formula  space group  functional  remark  result
monoclinic LiCdInO₃  C2/m  DFT-r2SCAN  -  total spin moment per formula unit 0.00 μB
NbFe4Au  F-43m  DFT-r2SCAN  -  magnetic moment 8.61 μB/formula unit
tetragonal FePd₂Cu  P4/mmm  DFT-PBEsol  other calculations of this phase find no net moment  total spin moment per formula unit 3.44 μB
orthorhombic CuHgPtO₄  Imma  DFT-r2SCAN  -  net magnetic moment per formula unit 0.00 μB